Computed values

HSE12 run on MgCd2ZnTe4 [Pmm2] finished: cell volume = 265.0 Å³, number of atoms in the cell = 8
MACE-MPA-0 (machine-learned potential) run on TaRhP [P-62m] finished: cell volume (9 atoms) = 128.5 Å³
HSEsol run on Hf2TiO6 [C2/c] finished: cell volume (36 atoms) = 387.4 Å³
HSE06 run on In4SiGe3P4 [Cm] finished: cell volume = 589.5 Å³, number of formula units Z = 2